V₂Te₃Se (Pm) | r2SCAN+rVV10 | elastic tensor component C11 87.3 GPa | elastic tensor component C12 29.6 GPa | elastic tensor component C13 21.1 GPa | elastic tensor component C22 94.7 GPa | elastic tensor component C23 22.1 GPa | elastic tensor component C33 42.6 GPa
Sr₂MgAu₂ (C2/m) | r2SCAN | elastic tensor component C44 19.5 GPa | elastic tensor component C55 20.1 GPa | elastic tensor component C66 24.6 GPa | elastic tensor component C15 -3.5 GPa | elastic tensor component C25 -0.2 GPa | elastic tensor component C35 -5.1 GPa
C₉H₂₁ClF₃N₃Si (R3c) | r2SCAN+rVV10 | elastic tensor component C11 21.7 GPa | elastic tensor component C12 8.8 GPa | elastic tensor component C13 10.2 GPa | elastic tensor component C33 20.0 GPa | elastic tensor component C44 9.5 GPa | elastic tensor component C14 -2.7 GPa
SmCoGa5 (P4/mmm) | r2SCAN | elastic tensor component C11 188 GPa | elastic tensor component C12 40.4 GPa | elastic tensor component C13 50.5 GPa | elastic tensor component C33 186 GPa | elastic tensor component C44 56.2 GPa | elastic tensor component C66 56.1 GPa
YNi₄Si (Cmmm) | r2SCAN | elastic tensor component C44 65.0 GPa | elastic tensor component C55 91.2 GPa | elastic tensor component C66 65.6 GPa
HfNbP (Pnma) | r2SCAN | elastic tensor component C11 328 GPa | elastic tensor component C12 152 GPa | elastic tensor component C13 83.1 GPa | elastic tensor component C22 294 GPa | elastic tensor component C23 122 GPa | elastic tensor component C33 342 GPa
Mn₃Ta₂O₈ (I4₁/a) | r2SCAN+U | elastic tensor component C11 186 GPa | elastic tensor component C12 115 GPa | elastic tensor component C13 98.9 GPa | elastic tensor component C33 235 GPa | elastic tensor component C44 45.0 GPa | elastic tensor component C66 55.2 GPa
C₂H₃O₇PU (P2₁/c) | r2SCAN+rVV10 | elastic tensor component C11 144 GPa | elastic tensor component C12 37.5 GPa | elastic tensor component C13 12.9 GPa | elastic tensor component C22 131 GPa | elastic tensor component C23 8.2 GPa | elastic tensor component C33 29.9 GPa
Sc6ZnAl3 (P21/m) | r2SCAN | elastic tensor component C46 24.2 GPa
KV₅S₈ (Cm) | r2SCAN | elastic tensor component C11 114 GPa | elastic tensor component C12 33.1 GPa | elastic tensor component C13 38.1 GPa | elastic tensor component C22 144 GPa | elastic tensor component C23 38.0 GPa | elastic tensor component C33 113 GPa
C₁₀H₁₀N₈Ni (P1̄) | r2SCAN+rVV10 | elastic tensor component C44 7.2 GPa | elastic tensor component C55 4.0 GPa | elastic tensor component C66 3.3 GPa | elastic tensor component C14 0.2 GPa | elastic tensor component C15 1.2 GPa | elastic tensor component C16 0.0 GPa
GaAl₃As₄ (P4̄3m) | r2SCAN | elastic tensor component C11 117 GPa | elastic tensor component C12 54.1 GPa | elastic tensor component C44 58.5 GPa